First-principles data

| Formula | Symmetry | Functional | Result |
|---|---|---|---|
| AgRu | P6̄m2 | PET-OMat-S (machine-learned potential) | cell volume 31.24 Å³; number of atoms in the cell 2 |
| TlNbI3Br2Cl | P1 | r2SCAN+rVV10 | cell volume V (8 atoms) 285.4 Å³ |
| rock-salt LaAs | Fm-3m | SevenNet-0 (machine-learned potential) | unit cell volume 236.0 Å³; number of atoms in the cell 8 |
| NiAs-type scandium monotelluride | - | r²SCAN | volume of the conventional unit cell (Z = 2) 103.0 Å³ |
| TaTiV₅Pd | Immm | r²SCAN | cell volume 230.7 Å³; number of atoms in the cell 16 |
| K₂AgSb | Cmcm | GGA-PBE | conventional cell volume 565.1 Å³; number of formula units Z 4 |
| ordered Ge₀.₂₅Si₀.₇₅O₂ | Cmmm | SevenNet-l3i5+D3(BJ) (machine-learned potential) | conventional cell volume (24 atoms) 198.0 Å³ |
| Ge₃Si | P4̄m2 | GGA-PBEsol | unit cell volume 87.93 Å³; number of formula units Z 1 |